stishovite (silica) (P42/mnm, No. 136) by r2SCAN -> unit-cell volume 46.71 Å³, number of atoms in the cell 6
WZ indium phosphide by PBE -> unit-cell volume 105.7 Å³, number of formula units Z 2
Cs4CrTe4 (I-42m) by PBEsol -> unit-cell volume 837.4 Å³, number of formula units Z 2
cubic Ag6 Br1 O5 P1 (F-43m, No. 216) by MACE-MPA-0 (machine-learned potential) -> unit-cell volume 887.1 Å³, number of atoms in the cell 52